LaRb2F6 (P-62m) / r2SCAN / interband part of Im ε(ω) at a photon energy of 0.5 eV 11 / interband part of Im ε(ω) at a photon energy of 0.75 eV 2.2 / interband part of Im ε(ω) at a photon energy of 1 eV 0.79 / interband part of Im ε(ω) at a photon energy of 1.25 eV 0.17 / interband part of Im ε(ω) at a photon energy of 1.5 eV 0.06 / interband part of Im ε(ω) at a photon energy of 2 eV 0.14
AgZn7Al4 (P-3m1) / r2SCAN / interband part of Im ε(ω) at a photon energy of 0.5 eV 143 / interband part of Im ε(ω) at a photon energy of 0.75 eV 113 / interband part of Im ε(ω) at a photon energy of 1 eV 112 / interband part of Im ε(ω) at a photon energy of 1.25 eV 75 / interband part of Im ε(ω) at a photon energy of 1.5 eV 47 / interband part of Im ε(ω) at a photon energy of 2 eV 20